Simulation summary

Crystal  Functional  Interfacial energy σ [J/m^2]
RhBi<sub>2</sub> on a 3C-SiC(100) substrate  r²SCAN  1.39